With r²SCAN+rVV10 with HSE06 band edges, we obtain for the CuAu (101)/YOF (0001) (rhombohedral oxyfluoride type) interface an n-type Schottky barrier height of 3.52 eV.

Calculations on a film of CoSi on 6H-SiC (0001) with r²SCAN with HSE06 band edges (remark: this method failed its lab check) yield an n-type Schottky barrier height of 0.98 eV and a p-type Schottky barrier height of 1.93 eV. As measured, CoSi on SiC (α) has a Schottky barrier for electrons of 1.05 eV (n-type, polycrystalline silicide contact).

Calculations on a film of TiH2 on 6H-SiC (0001) with r²SCAN with HSE06 band edges (remark: this method failed its lab check) yield an n-type Schottky barrier height of 0.21 eV and a p-type Schottky barrier height of 2.70 eV.

With r²SCAN+rVV10 with HSE06 band edges, we obtain for I4/mmm In(101) on Fd-3m ZnGa2O4(111) (remark: this method failed a lab check: a barrier's change between two metals on one substrate) an n-type Schottky barrier height of 0.653 eV and a p-type Schottky barrier height of 3.77 eV.

Calculations on InGaN2 (010) (Pmc21) [wurtzite (10-10)] with a LaSb (100) (Fm-3m) overlayer with r²SCAN+rVV10 with HSE06 band edges (remark: this method failed a lab check: a barrier's change between two metals on one substrate) yield an n-type Schottky barrier height of 0.18 eV and a p-type Schottky barrier height of 1.41 eV.

Calculations on P6/mmm TaB2(0001) on P213 ZrOS(110) with r²SCAN+rVV10 with HSE06 band edges (remark: this method failed a lab check: a barrier's change between two metals on one substrate) yield an n-type Schottky barrier height of 0.63 eV and a p-type Schottky barrier height of 2.85 eV.

With r²SCAN with HSE06 band edges, we obtain for a film of Sc5Si3 on Si (111), with P segregated at the interface (remark: this method failed its lab check) an n-type Schottky barrier height of 0.27 eV and a p-type Schottky barrier height of 0.85 eV.

Calculations on NbC on Si(001) with r²SCAN with HSE06 band edges (remark: this method failed its lab check) yield an n-type Schottky barrier height of 0.22 eV and a p-type Schottky barrier height of 0.90 eV.

With r²SCAN+rVV10 with HSE06 band edges, we obtain for monolayer MoSe2 on a NiAl (110) electrode (remark: this method failed a lab check: a barrier's change between two contacts, against spectra) an n-type Schottky barrier height of 0.678 eV and a p-type Schottky barrier height of 1.13 eV.

Calculations on BN (111)B (F-43m) with a Zr2InN (0001) (P63/mmc) overlayer, fit 2 with r²SCAN+rVV10 with HSE06 band edges (remark: this method failed a lab check: a barrier's change between two metals on one substrate) yield an n-type Schottky barrier height of 2.07 eV and a p-type Schottky barrier height of 3.72 eV.

Calculations on SrTa4O11 (11-20) (P6322) with a PtSb (10-10) (P63/mmc) overlayer with r²SCAN+rVV10 with HSE06 band edges (remark: this method failed a lab check: a barrier's change between two metals on one substrate) yield an n-type Schottky barrier height of 1.94 eV and a p-type Schottky barrier height of 2.97 eV.

With r²SCAN with HSE06 band edges, we obtain for a film of Pd2Si on CdSe (000-1) (remark: this method failed a lab check: a barrier's change between two contacts on one III–V crystal; this method failed a lab check: a barrier's change between two nitrides or other such compounds on Si or Ge) an n-type Schottky barrier height of 0.167 eV and a p-type Schottky barrier height of 1.25 eV.

Calculations on a film of ErSb on Si (001) with r²SCAN with HSE06 band edges (remark: this method failed a lab check: a barrier's change between two nitrides or other such compounds on Si or Ge; 4f levels left out) yield an n-type Schottky barrier height of 0.448 eV and a p-type Schottky barrier height of 0.671 eV.

With r²SCAN with HSE06 band edges, we obtain for a film of Pt5Ga3 on Si (111) (remark: this method failed its lab check) an n-type Schottky barrier height of 0.79 eV and a p-type Schottky barrier height of 0.33 eV.

With r²SCAN with hybrid band edges, we obtain for amorphous Si0.8Y0.2O1.63N0.18 on GaN (remark: a learned potential made the glass; this method failed a lab check: barrier for electrons) a conduction band offset (Si0.8Y0.2O1.63N0.18 relative to GaN) of 3.188 eV.

With r²SCAN+rVV10 with HSE06 band edges, we obtain for monolayer WSSe (S side down) on a 1T-TaSe2 electrode (remark: this method failed a lab check: a barrier's change between two contacts, against spectra) an n-type Schottky barrier height of 0.951 eV and a p-type Schottky barrier height of 0.979 eV.

With r²SCAN+rVV10 with HSE06 band edges, we obtain for the Cu (001)/WO3 (010) (monoclinic tungsten trioxide type) interface an n-type Schottky barrier height of 0.03 eV.

Calculations on a-ZrO2/Ge with r²SCAN with hybrid band edges, after melting in r²SCAN (remark: this method failed its lab check) yield a conduction band offset (ZrO2 relative to Ge) of 2.255 eV and a valence band offset (hole barrier) of 2.575 eV. In the lab, the interface of Ge with ZrO2 shows a conduction band offset of 1.79 eV (ZrO2's edge is the higher, PLD film, XPS) and a valence band offset of 3.36 eV (Ge's edge is the higher, PLD film, XPS).

Calculations on a film of CaGe2 on Ge (111) with r²SCAN with HSE06 band edges yield an n-type Schottky barrier height of 0.183 eV and a p-type Schottky barrier height of 0.469 eV.

Calculations on Cr(110) on BaO-ended BaSnO3(001) (cubic perovskite structure) with r²SCAN+rVV10 with HSE06 band edges (remark: the interface didn't stay intact) yield an n-type Schottky barrier height of -0.99 eV.

With r²SCAN with HSE06 band edges, we obtain for a film of In on diamond (001) (remark: this method failed its lab check) an n-type Schottky barrier height of 4.47 eV and a p-type Schottky barrier height of 0.83 eV. Experimentally, In on C (diamond) has a Schottky barrier for holes of 0.81 eV ((001) face, hydrogen-terminated surface, I-V).

Calculations on the In (101)/PbF2 (111) (fluorite type) interface with r²SCAN+rVV10 with HSE06 band edges yield an n-type Schottky barrier height of 1.75 eV.

Calculations on Cs2ZrCl6 (100) (Fm-3m) with a FeNi3 (100) (Pm-3m) overlayer with r²SCAN+rVV10 with HSE06 band edges (remark: this method failed a lab check: a barrier's change between two metals on one substrate) yield an n-type Schottky barrier height of 1.41 eV and a p-type Schottky barrier height of 3.52 eV.

Calculations on a film of Zr2Si on Si (001), with Hf segregated at the interface with r²SCAN with HSE06 band edges (remark: this method failed its lab check) yield an n-type Schottky barrier height of 0.33 eV and a p-type Schottky barrier height of 0.79 eV.